At the r2SCAN meta-GGA level, Ge4P4Ru in P1 shows a conduction-band density-of-states effective mass of 0.52 m_0, a CB effective density of states at room temperature of 9.3e+18 cm⁻³, a CB1–CB2 separation of 0.73 eV, a hole effective mass of 1.2 m_0, a m_dh* of 1.4 m_0 and an effective valence band density of states (300 K) of 4.3e+19 cm⁻³.
According to r2SCAN meta-GGA, GdPS in Pnma has a conduction-band density-of-states effective mass of 1.2 m_0, a CB effective density of states at room temperature of 3.4e+19 cm⁻³, an energy separation to the next conduction band of the same spin of 0.00 eV, a hole effective mass of 2.0 m_0, a m_dh* of 2.9 m_0 and an effective valence band density of states (300 K) of 1.2e+20 cm⁻³.